SrCdSiS4 (Ama2) was studied in DFT-PBE, where its volume of the unit cell equals 692.4 Å³ and its number of formula units Z equals 4.
TaAl (#12) was studied in PET-OMAD-S (machine-learned potential), where its volume of the unit cell (8 atoms) equals 132.1 Å³ and its volume per atom equals 16.52 Å³.
Within r2SCAN+rVV10, Ag3VSe3S (#160) is found to have a volume of the unit cell (hexagonal axes, Z = 3) of 659.8 Å³.
GeSiO4 (#20) was studied in MACE-MPA-0 (machine-learned potential), where its volume of the unit cell equals 376.2 Å³ and its number of atoms in the cell equals 24.
Within r2SCAN+D3(BJ)-ATM, CdI2-type CaI2 is found to have a volume of the unit cell (Z = 1) of 122.3 Å³.
Within MACE-MPA-0 (machine-learned potential), LiHg2TlSe2S2 (C2) is found to have a volume of the unit cell of 440.0 Å³, a number of atoms in the cell of 16 and a volume per atom of 27.50 Å³.
LuSi2 (I41/amd) was studied in PET-OMat-S (machine-learned potential), where its volume of the unit cell equals 221.9 Å³, its number of formula units Z equals 4 and its volume per atom equals 18.49 Å³.
Within DFT-r2SCAN, Zr3Al5Sn2 (Cmmm) is found to have a volume of the unit cell (Z = 2) of 390.4 Å³.
Within r2SCAN+rVV10, Ce2ZnSb4 (#115) is found to have a volume of the unit cell (7 atoms) of 192.5 Å³ and a volume per atom of 27.50 Å³.
IrGa2O6 (#58) was studied in DFT-r2SCAN, where its volume of the unit cell (18 atoms) equals 192.6 Å³.
Cu2InAlO4 (#10) was studied in DFT-PBE, where its volume of the unit cell equals 97.59 Å³, its number of formula units Z equals 1 and its volume per atom equals 12.20 Å³.
Within DFT-r2SCAN, TiTa4Nb5 (#123) is found to have a volume of the unit cell of 179.5 Å³ and a number of atoms in the cell of 10.
TiMo5Si4 (P4/mmm) was studied in r2SCAN+D3(BJ)-ATM, where its volume of the unit cell (Z = 1) equals 142.2 Å³.
SrBeF4 (P21/c) was studied in DFT-r2SCAN, where its volume of the unit cell equals 296.2 Å³ and its number of atoms in the cell equals 24.
Within DFT-r2SCAN, Ir6BeGa4Si (P4mm) is found to have a volume of the unit cell (12 atoms) of 159.2 Å³.
Within DFT-PBEsol, Pb2SeTe (#12) is found to have a volume of the unit cell of 491.3 Å³, a number of formula units Z of 4 and a volume per atom of 30.71 Å³.